CoPt (Pm-3m) | r²SCAN (remark: another spin order may be lower) | total spin moment 2.45 μB/formula unit
C49 TiSi2 (Cmcm) | r2SCAN+rVV10 | net magnetic moment per formula unit 0.00 μB
GdCuHg30Se8S24 (Cm) | r2SCAN+rVV10 (remark: the magnetic order is undecided) | net moment 7.00 μB per formula unit
Te₂Se (C2) | r²SCAN | net magnetic moment per formula unit 0.00 μB
Y₁₁Fe₄In₉ (Cmmm) | GGA-PBE (remark: other calculations of this phase find no net moment) | magnetic moment 4.82 μB per formula unit
CsBiMgF₆ (F-43m) | HSE | magnetic moment per formula unit 0.00 μB
MnFePtPd₉ (P3m1) | GGA-PBE (remark: another spin order may be lower) | total spin moment 10.16 μB/formula unit
ScIn3S6 (Pm) | r2SCAN+rVV10 | net moment per formula unit 0.00 μB
Cr₃BeSiB₄ (Imm2) | r²SCAN | magnetic moment per formula unit 0.00 μB
Cs₅KAsI₃ (C2/m) | r²SCAN | total spin moment 0.00 μB/formula unit
RbAsSeS (Cm) | rev-vdW-DF2 | net moment 0.00 μB per formula unit
barium cobalt orthosilicate (BaCoSiO₄) (P6₃) | r2SCAN+U | magnetic moment 0.00 μB per formula unit
Tl₄ScIn₃S₈ (Cc) | r²SCAN | net magnetic moment 0.00 μB/formula unit
Ba₃InO (Pm-3m) | r2SCAN+rVV10 | total magnetic moment 0.8 μB per formula unit
Rb2LuYO4 (P2/m) | r²SCAN | total spin moment per formula unit 0.00 μB
MoMnP (Pnma) | r²SCAN | total magnetic moment per formula unit 0.00 μB
Fr₂NaPuCl₆ (Fm-3m) | r2SCAN+rVV10 | total magnetic moment 0.00 μB/formula unit
KPb2MoF8 (P2/m) | r2SCAN+U | total magnetic moment 0.00 μB/formula unit
chromium(III) oxychloride (CrOCl) (Pmmn) | rVV10 | net magnetic moment per formula unit 3.0 μB
Ir₆Ge (I4/mmm) | r²SCAN | net moment 0.00 μB/formula unit
Gd₂Ir₂O₅S₂ (I4/mmm) | PBE+U (remark: another spin order may be lower) | total magnetic moment 15.26 μB/formula unit
ScCoAl₂ (Cmcm) | r²SCAN | total spin moment per formula unit 0.00 μB
Tl₅Mn₃Cl₁₂ (P-62m) | r2SCAN+U+rVV10 | total magnetic moment per formula unit 14.17 μB
CsSnS₃ (P-1) | r2SCAN+rVV10 | magnetic moment 0.00 μB per formula unit
Ti₃V₃C (Fd-3m) | r²SCAN | total spin moment 0.67 μB per formula unit
CsReCl6 (R-3) | LDA | net moment per formula unit 2.00 μB
ZrAlSi (Cmcm) | r²SCAN | total spin moment 0.00 μB/formula unit
CrAl (Pm-3m) | PBEsol+SOC (remark: not the ground state) | total magnetic moment per formula unit 2.67 μB
NiMn₃Cl₈ (C222) | r2SCAN+U | magnetic moment 0.00 μB per formula unit
LaCu₄AuP₂ (P4/mmm) | r²SCAN | total spin moment per formula unit 0.00 μB
CeIrSi (P2₁3) | r²SCAN | magnetic moment 0.00 μB/formula unit
Cs₂K₅O₂Br₃ (I4/mmm) | r2SCAN+rVV10 | magnetic moment 0.00 μB/formula unit